MgMnNi4Au2N2 in I4/mmm by PET-OMat-S (machine-learned potential) (remark: not the ground state) -> unit cell volume (Z = 2) 239.3 Å³, volume per atom 11.97 Å³
Ge3C in P3m1 by PBEsol -> unit cell volume 68.84 Å³, number of formula units Z 1